Simulation summary

B20 RuGe, Sb$_{Ge}$ defect, at the allowed chemical potentials that minimize its formation energy; r2SCAN with HSE06 band edges (remark: further charges may be stable); defect formation enthalpy with the Fermi energy at midgap: 0.90 eV